Computed values

- Cu2GaAlS4 [I-42m]: HSE06 computed E_g^dir 2.17 eV, computed SOC-corrected band gap 2.15 eV
- EuSbO4 [P21/c]: HSE06 computed E_g^dir 3.58 eV
- cubic SrTiO₃: HSE06 computed E_g^dir 3.71 eV; vs experimental value: smallest direct gap 3.75 eV (cubic perovskite, Γ-Γ)
- AgBi(SeO₄)₂ [I4̄]: HSE06 computed E_g^dir 3.87 eV, computed SOC-corrected band gap 2.85 eV, computed lowest direct energy gap with spin–orbit effects 2.87 eV
- KNH₂SO₃ [Pbcm]: HSE06 computed E_g^dir 7.31 eV, computed SOC-corrected band gap 7.15 eV
- lead manganese plutonium oxide PbMnPuO₆ [P3̄1c]: HSE06 computed E_g^dir 2.12 eV
- C₁₃H₁₃F₃N₂O₄S [P1̄]: HSE06 computed E_g^dir 3.72 eV, computed SOC-corrected band gap 3.72 eV
- C₁₅H₇N₃S₂ [P2₁/m]: HSE06 computed E_g^dir 2.45 eV, computed SOC-corrected band gap 2.44 eV